Computed values

r2SCAN+rVV10 predicts that P63/mmc MnAs(10-10) on I-42m Cu2CdGeSe4(001) (remark: this method failed a lab check: work of separation) has an ideal work of separation (W_sep) of 0.59 J/m2.
r2SCAN+rVV10 predicts that P63/mmc SrIn2P2(0001) on P-3m1 La2O3(0001) has an ideal work of separation (W_sep) of 0.756 J/m2, a shortest film–substrate distance of 3.24 angstrom and an interface dipole of 0.425 eV.
r2SCAN+rVV10 gives R-3m Sb2Te3(0001) on Pnma SrV2O6(100) an ideal work of separation (W_sep) of 0.180 J/m2, a shortest film–substrate distance of 2.86 angstrom and an interface dipole of -1.60 eV.
r2SCAN+rVV10 gives the vanadium diboride (101̄1) (P6/mmm)/Cu₃Sn (001) (Pmmn) interface an ideal work of separation (W_sep) of 2.01 J/m2, a shortest film–substrate distance of 2.06 angstrom and a contact potential across the interface of 0.113 eV.
r2SCAN+rVV10 gives Fm-3m ScSe(100) on R-3 CaPtF6(11-20) (remark: this method failed a lab check: work of separation) an ideal work of separation (W_sep) of 5.13 J/m2.
r2SCAN+rVV10 predicts that I4/m Nb4N5(001) on P-31c Ti6O(10-10) has an ideal work of separation (W_sep) of 3.69 J/m2, a shortest film–substrate distance of 1.95 angstrom and a contact potential across the interface of -0.11 eV.
r2SCAN+rVV10 predicts that copper (001) on top of Sr-ended orthorhombic perovskite-structured strontium hafnate (101) (remark: this method failed a lab check: a work of adhesion's change between two substrates) has a separation work of 1.02 J/m2, a work of adhesion W_ad (at most 2γ_metal) of 1.02 J/m2 and a contact angle of 120 °.
r2SCAN+rVV10 gives the BaAg₂ (121) (Imma)/TmMg (110) (Pm3̄m) interface an ideal work of separation (W_sep) of 1.52 J/m2, a shortest film–substrate distance of 2.69 angstrom and a contact potential across the interface of -1.22 eV.
r2SCAN+rVV10 gives the gallium arsenide (110) (F4̄3m)/thorium dioxide (110) (Fm3̄m) interface an ideal work of separation (W_sep) of 1.26 J/m2, a shortest film–substrate distance of 1.95 angstrom and an interface dipole of 2.92 eV.
r2SCAN+rVV10 predicts that P42/nmc Zn3P2(001) on P-42m AgIn5Se8(001) has an ideal work of separation (W_sep) of 0.62 J/m2, a shortest film–substrate distance of 2.48 angstrom and an interface dipole of -1.07 eV.
r2SCAN+rVV10 gives R-3c RhF3(01-12) on P21 HfZrO4(001) [ferroelectric hafnia (100)] an ideal work of separation (W_sep) of 2.31 J/m2, a shortest film–substrate distance of 2.00 angstrom and an interface dipole of 0.73 eV.
r2SCAN+rVV10 predicts that the cadmium (0001) (P6₃/mmc)/CaZn₂P₂ (0001) (P3̄m1) interface (remark: this method failed a lab check: work of separation) has an ideal work of separation (W_sep) of 0.73 J/m2.